K2Ca2IrO6 (C2/m) by r²SCAN => energy of formation -1.99 eV/atom
Ca4N2S (#63) by r²SCAN => highest polar longitudinal frequency 538 cm-1
1T-VTe2, +1% uniaxial deformation along [0001] by rev-vdW-DF2+SOC => net moment 0.25 μB/atom
Ba3Sn2O7 (I4/mmm), Sn vacancy, in the growth that favours it most by r²SCAN with HSE06 band edges => formation energy with Fermi level at valence band top (charge -2) 9.21 eV, formation energy with Fermi level at valence band top (charge -3) 10.71 eV, formation energy with Fermi level at valence band top (charge -4) 12.95 eV
Li2YTl (#225) by r²SCAN => states at the Fermi level 0.20 per eV per atom
chalcopyrite MgSiP2 by vdW-DF2 => energy of formation -0.54 eV/atom
Ag2MgSnS4 (#82), valence-band holes by HSE06 + SOC => highest power factor over relaxation time (300 K) 11 ×10¹⁰ W/(m K² s), highest power factor over relaxation time (600 K) 30 ×10¹⁰ W/(m K² s), highest power factor over relaxation time (900 K) 45 ×10¹⁰ W/(m K² s)
Ti6WIn (R-3m) by r²SCAN => plasma frequency 1.67 eV, rms Fermi velocity 1.46 ×10⁵ m/s, resistivity times mean free path 27.8 ×10⁻¹⁶ Ω m², lowest plasma frequency 1.20 eV, highest plasma frequency 1.86 eV, resistivity times mean free path along best axis 23.1 ×10⁻¹⁶ Ω m²
K3NaAg4(NO3)4F4 (#6) by r²SCAN => volume 14.4 Å³/atom
Sc4ZrN5 (Immm) by PET-MAD-S 1.6 (machine-learned potential) => volume 11.4 Å³/atom
CaPdSi (#14) by r²SCAN => phonon energy below which half of the resistivity at 77 K lies 9.9 meV
Zn5SeTe4 (#82) by WC (remark: doubtful: it includes the strain energy of another functional's geometry) => energy of formation -0.45 eV/atom